Calculated properties

Q: What does rMS-RPBEl give for a phosphorus dopant on a carbon site in H6CdI2C2N2O2 in #2 (1 in 4)?
A: The net μ_spin per cell is 1 μB and the largest local spin magnetic moment μ_spin is 0.236 μB.

Task: estimate the HSE06 result for a neutral Nb-on-Al antisite (site 1 of 4) in NbMoCoAl9 in P312 (36-atom cell) (remark: doubtful).
Answer: net μ_spin per cell 7.542 μB

Task: estimate the r2SCAN result for a magnesium dopant on a manganese site in NiMnF6 in #148 (1 in 4).
Answer: net μ_spin per cell 19 μB and largest local spin magnetic moment μ_spin 2.647 μB

Task: estimate the r2SCAN result for Pb substituting for In (site 1 of 3) in Ag3In2GaSe6 in C2 (1 in 4) (remark: doubtful).
Answer: net μ_spin per cell 0.389 μB and largest local spin magnetic moment μ_spin 0.058 μB

Q: What does MVS give for V substituting for Si in ZrSiO4 in I41/amd (1 in 8)?
A: The net μ_spin per cell is 0.998 μB and the largest local spin magnetic moment μ_spin is 0.851 μB.

Q: What does r2SCAN give for a manganese dopant on a silicon site in β-magnesium orthosilicate (1 in 8)?
A: The net μ_spin per cell is 3 μB and the largest local spin magnetic moment μ_spin is 2.435 μB.

Task: estimate the HISS result for Ru substituting for Ir in IrNi7 in Fm-3m (1 in 4) (remark: doubtful).
Answer: net μ_spin per cell 32.17 μB

Q: What does PBEsol give for neutral titanium on the cobalt site in CoMo2Ti3 in #123 (24-atom cell) (remark: doubtful)?
A: The net μ_spin per cell is 0.000 μB.